First-principles data

crystal; symmetry; method; result
HfV2B4; Immm; DFT-r2SCAN; worst-axis resistivity scaling figure of merit ρ0 × λ 29.1 ×10⁻¹⁶ Ω m²
La12Co5Ir; C2/m; r²SCAN+rVV10; worst-axis resistivity scaling figure of merit ρ0 × λ 31.2 ×10⁻¹⁶ Ω m²
Ag2Au5Sb; No. 65; DFT-r2SCAN; worst-axis resistivity scaling figure of merit ρ0 × λ 15.9 ×10⁻¹⁶ Ω m²
Au4Sn2GeBi; I4/mmm; DFT-r2SCAN; worst-axis resistivity scaling figure of merit ρ0 × λ 9.12 ×10⁻¹⁶ Ω m²
ScMn3B2; No. 191; DFT-r2SCAN; "worst-axis resistivity scaling figure of merit ρ0 × λ 22.0 ×10⁻¹⁶ Ω m²; degree of spin polarization of the current 44 %"
BaIr2Ga3; No. 63; DFT-r2SCAN; worst-axis resistivity scaling figure of merit ρ0 × λ 24.2 ×10⁻¹⁶ Ω m²
ScFe4B2; Cmmm; DFT-r2SCAN; "worst-axis resistivity scaling figure of merit ρ0 × λ 14.5 ×10⁻¹⁶ Ω m²; degree of spin polarization of the current 20 %"
CaInSn2; No. 123; DFT-r2SCAN; worst-axis resistivity scaling figure of merit ρ0 × λ 14.3 ×10⁻¹⁶ Ω m²
HfZr5N4; No. 12; DFT-r2SCAN; worst-axis resistivity scaling figure of merit ρ0 × λ 30.3 ×10⁻¹⁶ Ω m²
Ba2Zn2Al3; No. 12; DFT-r2SCAN; worst-axis resistivity scaling figure of merit ρ0 × λ 53.8 ×10⁻¹⁶ Ω m²
Nb2VCo3; No. 194; DFT-r2SCAN; "worst-axis resistivity scaling figure of merit ρ0 × λ 15.5 ×10⁻¹⁶ Ω m²; degree of spin polarization of the current 5 %"
Sc20O19; No. 87; DFT-r2SCAN; worst-axis resistivity scaling figure of merit ρ0 × λ 18.7 ×10⁻¹⁶ Ω m²
Sr3NbO6; No. 14; DFT-r2SCAN; "worst-axis resistivity scaling figure of merit ρ0 × λ 223 ×10⁻¹⁶ Ω m²; degree of spin polarization of the current -100 %"
Mn2FeSnN; No. 123; DFT-r2SCAN; "worst-axis resistivity scaling figure of merit ρ0 × λ 18.5 ×10⁻¹⁶ Ω m²; degree of spin polarization of the current 30 %"
Ba3In4Sn7; C2/m; DFT-r2SCAN; worst-axis resistivity scaling figure of merit ρ0 × λ 66.1 ×10⁻¹⁶ Ω m²
La2ScAl3; R-3m; DFT-r2SCAN; worst-axis resistivity scaling figure of merit ρ0 × λ 39.4 ×10⁻¹⁶ Ω m²
Bi2CuMnS5; Cmc21; DFT-r2SCAN; "worst-axis resistivity scaling figure of merit ρ0 × λ 359 ×10⁻¹⁶ Ω m²; degree of spin polarization of the current 100 %"
MgPdZnIn; No. 47; DFT-r2SCAN; worst-axis resistivity scaling figure of merit ρ0 × λ 11.3 ×10⁻¹⁶ Ω m²
AcMg2Au; No. 63; DFT-r2SCAN; worst-axis resistivity scaling figure of merit ρ0 × λ 24.8 ×10⁻¹⁶ Ω m²
Ca5Mg4Zn; No. 123; DFT-r2SCAN; worst-axis resistivity scaling figure of merit ρ0 × λ 12.4 ×10⁻¹⁶ Ω m²
Sc2Ag3Sn3; No. 47; DFT-r2SCAN; worst-axis resistivity scaling figure of merit ρ0 × λ 23.8 ×10⁻¹⁶ Ω m²
CaC2-type LuC2; I4/mmm; DFT-r2SCAN; worst-axis resistivity scaling figure of merit ρ0 × λ 11.7 ×10⁻¹⁶ Ω m²
Ca3ScZr2As6; No. 12; DFT-r2SCAN; worst-axis resistivity scaling figure of merit ρ0 × λ 66.2 ×10⁻¹⁶ Ω m²
FeCu3; No. 187; DFT-r2SCAN; "worst-axis resistivity scaling figure of merit ρ0 × λ 10.6 ×10⁻¹⁶ Ω m²; degree of spin polarization of the current 56 %"